r2SCAN+rVV10 gives the cesium holmium hafnium sulfide Cs₂Ho₂HfS₆ (No. 12) a nearest neighbours (Hf–S) of 2.57 Å, a nearest neighbours (Ho–S) of 2.71 Å and a nearest neighbours (Cs–S) of 3.43 Å.
DFT-r2SCAN predicts that Na2AuSn3 (P63/mmc) has a nearest neighbours (Au–Sn) of 2.72 Å, a nearest neighbours (Na–Au) of 3.13 Å and a nearest neighbours (Na–Sn) of 3.23 Å.
DFT-r2SCAN predicts that the zirconium iridium platinum silicide Zr₂IrPt₃Si₄ (No. 115) has a nearest neighbours (Pt–Si) of 2.35 Å, a nearest neighbours (Ir–Si) of 2.45 Å and a nearest neighbours (Zr–Si) of 2.88 Å.
DFT-r2SCAN gives CsCm(SeO₄)₂ (No. 147) a nearest neighbours (Se–O) of 1.62 Å, a nearest neighbours (Cm–O) of 2.33 Å and a nearest neighbours (Cs–O) of 3.30 Å.
r2SCAN+U predicts that Sr₆YFe(BO₃)₆ (No. 148) has a nearest neighbours (B–O) of 1.36 Å, a nearest neighbours (Fe–O) of 2.03 Å, a nearest neighbours (Y–O) of 2.27 Å and a nearest neighbours (Sr–O) of 2.53 Å.
r2SCAN+U gives SrMn4O8 (C2/m) a nearest neighbours (Mn–O) of 1.89 Å and a nearest neighbours (Sr–O) of 2.54 Å.
DFT-r2SCAN predicts that the Sr-Au-Al compound Sr₂Au₂Al (No. 43) has a nearest neighbours (Au–Al) of 2.61 Å and a nearest neighbours (Sr–Au) of 3.22 Å.
r2SCAN+rVV10 predicts that C₇H₇BrN₂S (No. 2) has a nearest neighbours (H–N) of 1.01 Å, a nearest neighbours (C–H) of 1.08 Å, a nearest neighbours (C–N) of 1.33 Å, a nearest neighbours (C–C) of 1.38 Å, a nearest neighbours (C–S) of 1.70 Å and a nearest neighbours (C–Br) of 1.90 Å.
DFT-r2SCAN gives CaIn6Sn (P4/mmm) a nearest neighbours (In–Sn) of 3.27 Å, a nearest neighbours (In–In) of 3.31 Å and a nearest neighbours (Ca–In) of 3.35 Å.
DFT-r2SCAN predicts that CeRuAsH (P4/nmm) has a nearest neighbours (Ce–H) of 2.45 Å and a nearest neighbours (Ru–As) of 2.45 Å.
DFT-r2SCAN gives the Sc-Au-Zn compound Sc₆AuZn₃ (No. 11) a nearest neighbours (Sc–Au) of 2.68 Å, a nearest neighbours (Sc–Zn) of 2.69 Å and a nearest neighbours (Sc–Sc) of 2.98 Å.
r2SCAN+rVV10 gives C₁₇H₁₃ClCuN₂O₆ (No. 2) a nearest neighbours (H–C) of 1.08 Å, a nearest neighbours (C–O) of 1.25 Å, a nearest neighbours (N–C) of 1.33 Å, a nearest neighbours (C–C) of 1.37 Å, a nearest neighbours (O–Cl) of 1.44 Å and a nearest neighbours (Cu–O) of 1.91 Å.
r2SCAN+rVV10 predicts that C₁₄H₁₄O₃ (No. 2) has a nearest neighbours (C–H) of 1.08 Å, a nearest neighbours (C–O) of 1.21 Å and a nearest neighbours (C–C) of 1.33 Å.
r2SCAN+U predicts that the iron vanadium oxide FeV₃O₈ (No. 5) has a nearest neighbours (V–O) of 1.70 Å and a nearest neighbours (Fe–O) of 1.86 Å.
DFT-r2SCAN gives the La-Pd-Au-In compound LaPdAuIn (No. 160) a nearest neighbours (Pd–In) of 2.76 Å, a nearest neighbours (Au–In) of 2.93 Å and a nearest neighbours (La–Pd) of 2.95 Å.
r2SCAN+U gives Cu₃Zn(P₂O₇)₂ (No. 14) a nearest neighbours (P–O) of 1.49 Å, a nearest neighbours (Zn–O) of 1.86 Å and a nearest neighbours (Cu–O) of 1.93 Å.